Ru2LaSi2N (#139), +3% uniaxial strain parallel to [110]; r2SCAN; average volume per atom: 16 Å^3/atom